crystal  symmetry  theory  remark  result
LaCsSe6  P4/nbm, No. 125  r2SCAN  -  unit cell volume (16 atoms) 499.4 Å³
ZnMnSrP  P4/nmm, No. 129  HISS  doubtful  unit cell volume (8 atoms) 192.5 Å³
WTi4C5  R-3m, No. 166  GFN1-xTB (tight binding)  -  cell volume V (hexagonal axes) 285.9 Å³; number of atoms in the cell 30; volume per atom 9.531 Å³
Ta2LiAgO6  Cmmm, No. 65  PBE  -  volume of the unit cell (20 atoms) 242.4 Å³
W2AlInS8  Cm  PET-OMAD-S (machine-learned potential)  -  cell volume 456.0 Å³; number of formula units Z 2; volume per atom 19.00 Å³
Os3V3TiC2  P63mc, No. 186  r2SCAN  -  unit cell volume (Z = 2) 216.2 Å³; volume per atom 12.01 Å³
Rh7V  Fm-3m, No. 225  OFR2  -  unit-cell volume 430.1 Å³; number of formula units Z 4; volume per atom 13.44 Å³
AgNi2Pt3  P4/mmm, No. 123  EAM (force field)  -  unit cell volume 81.71 Å³; number of atoms in the cell 6
Cu3Ag2Pt  P2/m, No. 10  EAM (force field)  -  cell volume (Z = 1) 83.91 Å³; volume per atom 13.98 Å³
Nb2TaTi  Pmmm, No. 47  LDA  -  volume of the unit cell 66.85 Å³; number of formula units Z 1
K2TeI6  Fm-3m, No. 225  r2SCAN  -  volume of the conventional unit cell (Z = 4) 1602 Å³; volume per atom 44.49 Å³
NbTaYLaO8  C2, No. 5  MACE-MPA-0 (machine-learned potential)  -  conventional cell volume (24 atoms) 322.7 Å³; volume per atom 13.45 Å³
C12H12S4  P21/c, No. 14  PET-MAD-S 1.6+D3(BJ) (machine-learned potential)  -  cell volume 1130 Å³; number of atoms in the cell 112
C6H10Cl4N4Pd  P-1, No. 2  rVV10  -  unit cell volume (Z = 1) 309.3 Å³
C12H4I4O2S4  P-1  r2SCAN+D3(BJ)  -  unit cell volume 438.3 Å³; number of atoms in the cell 26; volume per atom 16.86 Å³
TaRh2  I41/amd  PBEsol  -  conventional cell volume 352.5 Å³; number of atoms in the cell 24; volume per atom 14.69 Å³
ZnSi8S  R3m, No. 160  r2SCAN  -  unit cell volume (hexagonal axes, 30 atoms) 605.4 Å³; volume per atom 20.18 Å³
PdTi3C2  P63/mmc, No. 194  r2SCAN  -  volume of the unit cell 145.8 Å³; number of atoms in the cell 12
MoSbSe2  P3m1, No. 156  r2SCAN+rVV10  -  volume of the unit cell 465.9 Å³; number of formula units Z 4
Fe2NiO4  P4122, No. 91  r2SCAN+U  -  volume of the conventional unit cell 291.8 Å³; number of atoms in the cell 28; volume per atom 10.42 Å³
YB6  Pm-3m  LDA  -  conventional cell volume (Z = 1) 66.01 Å³; volume per atom 9.430 Å³
ZrMgN2  I41/amd, No. 141  r2SCAN  -  unit cell volume 182.7 Å³; number of atoms in the cell 16
Si2CGe  P-6m2, No. 187  rVV10  -  unit cell volume (4 atoms) 88.75 Å³; volume per atom 22.19 Å³
MgCuSn2Sb4  I-4  PBEsol  -  unit-cell volume (Z = 6) 1513 Å³
Bi2Ba2O7  C2/m, No. 12  SevenNet-0 (machine-learned potential)  -  unit cell volume (22 atoms) 496.1 Å³; volume per atom 22.55 Å³
ZnCdI4  I41cd, No. 110  r2SCAN+rVV10  -  unit cell volume 3708 Å³; number of formula units Z 16; volume per atom 38.62 Å³
BiZnK  P4/nmm, No. 129  WC  -  cell volume V (Z = 2) 180.3 Å³
W6VO12  P1, No. 1  r2SCAN  -  unit cell volume (19 atoms) 239.4 Å³
Fe3W  Pm-3m, No. 221  LDA  doubtful  unit cell volume 44.27 Å³; number of atoms in the cell 4; volume per atom 11.07 Å³
PtSi  P213, No. 198  PBE  -  unit cell volume 121.9 Å³; number of atoms in the cell 8
InSi3C3N  Pm, No. 6  PBEsol  -  unit cell volume 90.51 Å³; number of atoms in the cell 8
LiSi  Fd-3m, No. 227  r2SCAN  -  volume of the unit cell 239.2 Å³; number of formula units Z 8